## CuFeAlO$_4$ in P2$_1$
r²SCAN+U results
electron m* (∥ c): 2.7 m_e
effective mass of electrons along the crystallographic b axis: 28 m_e
m$_e$*[100]: 36 m_e

## K3GaF6 in R-3
DFT (r2SCAN) results
conduction-band effective mass parallel to the ab plane: 0.57 m_e
electron m* (∥ c): 0.56 m_e

## Rb$_2$BaMo$_2$O$_8$ in R$\bar{3}$m
DFT (r2SCAN) results
conduction-band effective mass parallel to the ab plane: 3.4 m_e
electron m* (∥ c): 4.0 m_e

## RbPHS$_3$ in C2/m
DFT (r2SCAN) results
effective mass of electrons along the crystallographic b axis: 0.36 m_e
effective electron mass at 11° to the a direction: 0.47 m_e
electron effective mass at 11° from the normal to the ab plane: 1.5 m_e

## Rb$_3$Er$_3$PaS$_8$ in R$\bar{3}$m
r²SCAN+rVV10 results
conduction-band effective mass parallel to the ab plane: 0.77 m_e
electron m* (∥ c): 0.79 m_e

## clinopyroxene zinc metasilicate in C2/c
DFT (r2SCAN) results
electron effective mass at 17° from the normal to the ab plane: 0.38 m_e
effective mass of electrons along the crystallographic b axis: 0.45 m_e
effective electron mass at 17° to the a direction: 0.48 m_e

## TiV$_3$O$_9$ in Cc
r²SCAN+U results
electron effective mass at 16° from the normal to the ab plane: 1.1 m_e
effective electron mass at 16° to the a direction: 1.2 m_e
effective mass of electrons along the crystallographic b axis: 1.4 m_e

## TlAuUS$_3$ in Cmcm
r²SCAN+rVV10 results
m$_e$*[100]: 2.7 m_e
electron m* (∥ c): 3.1 m_e
effective mass of electrons along the crystallographic b axis: 7.6 m_e

## Cd$_2$CoF$_6$ in P4$_2$/mnm
r²SCAN+U results
conduction-band effective mass parallel to the ab plane: 0.49 m_e
electron m* (∥ c): 0.46 m_e

## BaMnO$_2$Se in Cmcm
DFT (r2SCAN) results
electron m* (∥ c): 4.5 m_e
effective mass of electrons along the crystallographic b axis: 6.9 m_e
m$_e$*[100]: 8.5 m_e

## orthorhombic ruthenium ditelluride
DFT (r2SCAN) results
effective mass of electrons along the crystallographic b axis: 0.57 m_e
m$_e$*[100]: 0.84 m_e
electron m* (∥ c): 1.0 m_e

## Ba$_2$CaRe$_2$N$_6$ in C2/m
DFT (r2SCAN) results
electron m* (∥ c): 0.60 m_e
effective mass of electrons along the crystallographic b axis: 1.1 m_e
electron effective mass m* parallel to the reciprocal axis a*: 28 m_e

## DyMn$_2$O$_5$ in Pbam
r²SCAN+U results
electron m* (∥ c): 1.8 m_e
effective mass of electrons along the crystallographic b axis: 21 m_e
m$_e$*[100]: 27 m_e

## Rb$_2$AgBr$_3$ in Pnma
r²SCAN+rVV10 results
effective mass of electrons along the crystallographic b axis: 0.31 m_e
m$_e$*[100]: 0.41 m_e
electron m* (∥ c): 0.43 m_e

## Al2Te5 in Cmc21
r²SCAN+rVV10 results
m$_e$*[100]: 0.18 m_e
electron m* (∥ c): 0.79 m_e
effective mass of electrons along the crystallographic b axis: 2.5 m_e

## technetium tetrachloride in Pbca
r²SCAN+rVV10 results
m$_e$*[100]: 16 m_e
electron m* (∥ c): 48 m_e

## CaZrTeO$_6$ in P$\bar{3}$1c
DFT (r2SCAN) results
conduction-band effective mass parallel to the ab plane: 0.72 m_e
electron m* (∥ c): 6.2 m_e

## Mn2ScO4 in Imma
r²SCAN+U results
m$_e$*[100]: 1.1 m_e
effective mass of electrons along the crystallographic b axis: 3.0 m_e
electron m* (∥ c): 4.0 m_e

## potassium plumbate in P6$_3$/mcm
DFT (r2SCAN) results
conduction-band effective mass parallel to the ab plane: 0.39 m_e
electron m* (∥ c): 0.50 m_e

## orthorhombic perovskite sodium nickel fluoride
r²SCAN+U results
m$_e$*[100]: 4.9 m_e
effective mass of electrons along the crystallographic b axis: 6.1 m_e
electron m* (∥ c): 6.4 m_e

## BaMgSiSe$_4$ in P2$_1$/m
r²SCAN+rVV10 results
electron effective mass at 14° from the normal to the ab plane: 0.38 m_e
effective mass of electrons along the crystallographic b axis: 0.50 m_e
effective electron mass at 14° to the a direction: 1.2 m_e

## Ba$_2$AgInO$_4$ in P4/mmm
DFT (r2SCAN) results
conduction-band effective mass parallel to the ab plane: 0.42 m_e
electron m* (∥ c): 0.24 m_e

## KMgIrCl$_6$ in P$\bar{3}$1c
r²SCAN+rVV10 results
conduction-band effective mass parallel to the ab plane: 11 m_e
electron m* (∥ c): 39 m_e

## Ca$_5$V$_3$O$_{13}$ in P6$_3$/m
DFT (r2SCAN) results
electron m* (∥ c): 4.3 m_e